Computed values

At the r2SCAN meta-GGA level, PdSn₂ (Fm3̄m) shows a unit cell volume (12 atoms) of 271.9 Å³ and a volume per atom of 22.66 Å³.